Compound, Space group, System, Theory, Electronic heat capacity coefficient by DMFT [mJ/(mol K²)]
tetragonal Ni3Pt4, I4/mmm, "double counting: fixed, bands: r2scan, kelvin: 600", r2SCAN+DMFT at 600 K with a fixed double counting, 42.7